Calculated properties

According to DFT-r2SCAN, Ca11Bi2O11 (I4/mmm, No. 139) has a width of the transparency window above the lowest plasmon of 0.00 eV, a spectral width of the hyperbolic region of 1.96 eV, a C* of 36, a L* of 68, an a* value of 9 and a b* color value (+ yellow, − blue) of 35.